Calculated properties

formula; symmetry; theory; result
monoclinic Hg₃(SeO₄)(TeO₃)₂; P2₁; r2SCAN+rVV10; "electron mass within layers 0.94 m_e; electron density of states mass 1.1 m_e; effective density of conduction states at 300 K 3e+19 per cm³; distance to the next conduction band 0.53 eV; hole mass 6.6 m_e; hole mass within layers 5.5 m_e"
monoclinic LaNI; C2/m; r2SCAN+rVV10; "electron mass within layers 1.1 m_e; electron density of states mass 2.1 m_e; effective density of conduction states at 300 K 7.9e+19 per cm³; distance to the next conduction band 1.29 eV; hole mass 0.88 m_e; hole mass within layers 0.60 m_e"
monoclinic Co(O₂)F₂; P2/c; r2SCAN+U+rVV10; "electron mass within layers 10 m_e; distance to the next conduction band of its spin 0.00 eV; hole mass 43 m_e; hole mass within layers 29 m_e"
monoclinic NaBr·2H₂O; P2₁/c; r2SCAN+rVV10; "electron mass within layers 0.43 m_e; electron density of states mass 0.43 m_e; effective density of conduction states at 300 K 7e+18 per cm³; distance to the next conduction band 1.59 eV; hole mass 17 m_e; hole mass within layers 16 m_e"
orthorhombic U(PO₄)F₂; Pmmn; r2SCAN+rVV10; "electron mass within layers 20 m_e; electron density of states mass 16 m_e; effective density of conduction states at 300 K 1.7e+21 per cm³; distance to the next conduction band of its spin 0.00 eV; hole density of states mass 39 m_e; effective density of valence states at 300 K 6.1e+21 per cm³"
orthorhombic RbAsBr₄; Cmcm; r2SCAN+rVV10; "electron mass within layers 0.10 m_e; electron density of states mass 1.1 m_e; effective density of conduction states at 300 K 2.8e+19 per cm³; distance to the next conduction band 0.18 eV; hole mass 0.31 m_e; hole mass within layers 0.21 m_e"
monoclinic SrThBr₆; C2/m; r2SCAN+rVV10; "electron mass within layers 37 m_e; electron density of states mass 16 m_e; effective density of conduction states at 300 K 1.7e+21 per cm³; distance to the next conduction band 0.05 eV; hole mass 4.5 m_e; hole mass within layers 5.0 m_e"
monoclinic LiNpCl₆; C2/m; r2SCAN+rVV10; "electron mass within layers 12 m_e; electron density of states mass 12 m_e; effective density of conduction states at 300 K 1e+21 per cm³; distance to the next conduction band of its spin 0.00 eV; hole mass 8.0 m_e; hole mass within layers 5.9 m_e"
orthorhombic niobium dioxide bromide; Pnma; r2SCAN+rVV10; "electron mass within layers 0.51 m_e; electron density of states mass 1.1 m_e; effective density of conduction states at 300 K 2.8e+19 per cm³; distance to the next conduction band 0.00 eV; hole mass 2.1 m_e; hole mass within layers 1.7 m_e"
Cu3(TeO3)2F2; C2/m; r2SCAN+rVV10; "electron mass within layers 14 m_e; electron density of states mass 16 m_e; effective density of conduction states at 300 K 1.6e+21 per cm³; distance to the next conduction band of its spin 0.00 eV; hole mass 2.3 m_e; hole mass within layers 1.8 m_e"
In2USnCl8; P-1; r2SCAN+rVV10; "electron mass within layers 26 m_e; electron density of states mass 12 m_e; effective density of conduction states at 300 K 1e+21 per cm³; distance to the next conduction band of its spin 0.00 eV; distance to the conduction bottom of the other spin 0.74 eV; hole mass 16 m_e"
triclinic AgHg₂InBr₄; P1; r2SCAN+rVV10; "electron mass within layers 0.74 m_e; electron density of states mass 1.0 m_e; effective density of conduction states at 300 K 2.6e+19 per cm³; distance to the next conduction band 0.61 eV; hole mass 0.55 m_e; hole mass within layers 0.46 m_e"
orthorhombic bismuth trisulfide; -; r2SCAN+rVV10; "electron mass within layers 0.69 m_e; electron density of states mass 0.79 m_e; effective density of conduction states at 300 K 1.8e+19 per cm³; distance to the next conduction band 0.19 eV; hole mass 1.4 m_e; hole mass within layers 1.2 m_e"
ZrSe2S; P21/m; r2SCAN+rVV10; "electron mass within layers 0.35 m_e; electron density of states mass 0.71 m_e; effective density of conduction states at 300 K 1.5e+19 per cm³; distance to the next conduction band 0.27 eV; hole mass 0.53 m_e; hole mass within layers 0.38 m_e"
monoclinic InUS₄; P2/m; r2SCAN+rVV10; "electron mass within layers 19 m_e; electron density of states mass 18 m_e; effective density of conduction states at 300 K 2e+21 per cm³; distance to the next conduction band of its spin 0.03 eV; hole density of states mass 25 m_e; effective density of valence states at 300 K 3.2e+21 per cm³"
C4H5GdN2O7S; P21/c; r2SCAN+rVV10; "electron mass within layers 41 m_e; electron density of states mass 16 m_e; effective density of conduction states at 300 K 1.6e+21 per cm³; distance to the next conduction band of its spin 0.00 eV; distance to the conduction bottom of the other spin 0.09 eV; hole mass 2.6 m_e"
triclinic Ni(AsF₆)₂; P1̄; r2SCAN+U+rVV10; "electron mass within layers 7.0 m_e; electron density of states mass 12 m_e; effective density of conduction states at 300 K 1e+21 per cm³; distance to the next conduction band of its spin 0.06 eV; hole mass 37 m_e; hole mass within layers 25 m_e"
dehydroxylated pyrophyllite (Al₂Si₄O₁₁); P1̄; r2SCAN+rVV10; "electron mass within layers 0.50 m_e; electron density of states mass 0.51 m_e; effective density of conduction states at 300 K 9.1e+18 per cm³; distance to the next conduction band 1.57 eV; hole mass 6.7 m_e; hole mass within layers 4.5 m_e"
GaTeI; Pmn21; r2SCAN+rVV10; "electron mass within layers 0.29 m_e; electron density of states mass 0.64 m_e; effective density of conduction states at 300 K 1.3e+19 per cm³; distance to the next conduction band 0.00 eV; hole mass 0.78 m_e; hole mass within layers 0.52 m_e"
orthorhombic AgAsS₃; Pnma; r2SCAN+rVV10; "electron mass within layers 1.6 m_e; electron density of states mass 4.0 m_e; effective density of conduction states at 300 K 2e+20 per cm³; distance to the next conduction band 0.00 eV; hole mass 1.0 m_e; hole mass within layers 0.80 m_e"